Simulation summary

half-Heusler ScPtSb by HSE06 with spin–orbit coupling → intrinsic carrier concentration n<sub>i</sub> at T = 600 K 4.9e+16 cm⁻³, intrinsic carrier concentration n<sub>i</sub> at T = 900 K 1.1e+18 cm⁻³
TaP [I41md] by r²SCAN with spin–orbit coupling (remark: The undoped crystal's own electrons and holes change the coefficient by 10 μV/K or more up to 10²⁰ per cm³ at 300 K, up to 10²⁰ at 600 K and up to 10²¹ at 900 K, and the second set's often at heavier doping and lower temperature too. Those values, of which some even have their sign reversed, hang on the overlap, and on giving electrons and holes the same relaxation time. r2SCAN can close a real gap. HSE06 gives these bands no gap) → intrinsic carrier concentration n<sub>i</sub> at room temperature 4.2e+19 cm⁻³, intrinsic carrier concentration n<sub>i</sub> at T = 600 K 1e+20 cm⁻³, intrinsic carrier concentration n<sub>i</sub> at T = 900 K 2.1e+20 cm⁻³
Li2BaMg2Si2 [R-3m] by HSE06 with spin–orbit coupling → intrinsic carrier concentration n<sub>i</sub> at room temperature 1.4e+19 cm⁻³, intrinsic carrier concentration n<sub>i</sub> at T = 600 K 4.3e+19 cm⁻³, intrinsic carrier concentration n<sub>i</sub> at T = 900 K 8.6e+19 cm⁻³
AgAuIn2O4 [P-6m2] by HSE06 with spin–orbit coupling → intrinsic carrier concentration n<sub>i</sub> at T = 600 K 4e+17 cm⁻³, intrinsic carrier concentration n<sub>i</sub> at T = 900 K 4.5e+18 cm⁻³
Cu<sub>2</sub>HfTe<sub>3</sub> [C2/m] by r²SCAN with spin–orbit coupling (remark: The undoped crystal's own electrons and holes change the coefficient by 10 μV/K or more up to 10¹⁹ per cm³ at 300 K, up to 10¹⁹ at 600 K and up to 10²⁰ at 900 K, and the second set's often at heavier doping and lower temperature too. Those values, of which some even have their sign reversed, hang on the gap, and on giving electrons and holes the same relaxation time. r2SCAN usually makes a gap too narrow. HSE06 gives these bands a gap of 0.41 eV) → intrinsic carrier concentration n<sub>i</sub> at room temperature 2e+18 cm⁻³, intrinsic carrier concentration n<sub>i</sub> at T = 600 K 1.5e+19 cm⁻³, intrinsic carrier concentration n<sub>i</sub> at T = 900 K 4e+19 cm⁻³
Cu<sub>3</sub>PSe<sub>4</sub> [I-42m] by HSE06 with spin–orbit coupling → intrinsic carrier concentration n<sub>i</sub> at T = 600 K 1e+16 cm⁻³, intrinsic carrier concentration n<sub>i</sub> at T = 900 K 4.1e+17 cm⁻³
CdGa2SnAs4 [I-42m] by HSE06 with spin–orbit coupling → intrinsic carrier concentration n<sub>i</sub> at room temperature 1.4e+13 cm⁻³, intrinsic carrier concentration n<sub>i</sub> at T = 600 K 1.6e+16 cm⁻³, intrinsic carrier concentration n<sub>i</sub> at T = 900 K 2.3e+17 cm⁻³
TeSe<sub>2</sub> [P2<sub>1</sub>] by r²SCAN with spin–orbit coupling (remark: The undoped crystal's own electrons and holes change the coefficient by 10 μV/K or more up to 10¹⁸ per cm³ at 900 K, and the second set's often at heavier doping and lower temperature too. Those values hang on the gap, and on giving electrons and holes the same relaxation time. r2SCAN usually makes a gap too narrow. HSE06 gives these bands a gap of 1.25 eV) → intrinsic carrier concentration n<sub>i</sub> at T = 600 K 1.7e+16 cm⁻³, intrinsic carrier concentration n<sub>i</sub> at T = 900 K 6.4e+17 cm⁻³
Si<sub>2</sub>BP [I-42d] by HSE06 with spin–orbit coupling → intrinsic carrier concentration n<sub>i</sub> at T = 600 K 5.9e+15 cm⁻³, intrinsic carrier concentration n<sub>i</sub> at T = 900 K 2.6e+17 cm⁻³
layered hexagonal MgMoN<sub>2</sub> by HSE06 with spin–orbit coupling → intrinsic carrier concentration n<sub>i</sub> at T = 900 K 4.9e+16 cm⁻³
CaPo [Fm-3m] by HSE06 with spin–orbit coupling → intrinsic carrier concentration n<sub>i</sub> at T = 600 K 3.2e+14 cm⁻³, intrinsic carrier concentration n<sub>i</sub> at T = 900 K 3e+16 cm⁻³
irarsite (IrAsS) [P2<sub>1</sub>3] by r²SCAN with spin–orbit coupling → intrinsic carrier concentration n<sub>i</sub> at T = 900 K 3.3e+15 cm⁻³
Y2MgSe4 [Fd-3m] by r²SCAN with spin–orbit coupling → intrinsic carrier concentration n<sub>i</sub> at T = 900 K 2.1e+15 cm⁻³
LaP2 [Cc] by r²SCAN with spin–orbit coupling (remark: The undoped crystal's own electrons and holes change the coefficient by 10 μV/K or more up to 10¹⁸ per cm³ at 600 K and up to 10¹⁹ at 900 K, and the second set's often at heavier doping and lower temperature too. Those values, of which some even have their sign reversed, hang on the gap, and on giving electrons and holes the same relaxation time. r2SCAN usually makes a gap too narrow. HSE06 gives these bands a gap of 1.02 eV) → intrinsic carrier concentration n<sub>i</sub> at T = 600 K 5.8e+16 cm⁻³, intrinsic carrier concentration n<sub>i</sub> at T = 900 K 1.6e+18 cm⁻³
CuGaSeS [Cc] by HSE06 with spin–orbit coupling → intrinsic carrier concentration n<sub>i</sub> at T = 900 K 5.7e+14 cm⁻³
Bi3AsTe6 [R3m] by r²SCAN with spin–orbit coupling (remark: The undoped crystal's own electrons and holes change the coefficient by 10 μV/K or more up to 10¹⁹ per cm³ at 300 K, up to 10²⁰ at 600 K and up to 10²⁰ at 900 K, and the second set's often at heavier doping and lower temperature too. Those values, of which some even have their sign reversed, hang on the gap, and on giving electrons and holes the same relaxation time. r2SCAN usually makes a gap too narrow. HSE06 gives these bands a gap of 0.07 eV) → intrinsic carrier concentration n<sub>i</sub> at room temperature 2.6e+18 cm⁻³, intrinsic carrier concentration n<sub>i</sub> at T = 600 K 1.5e+19 cm⁻³, intrinsic carrier concentration n<sub>i</sub> at T = 900 K 4.2e+19 cm⁻³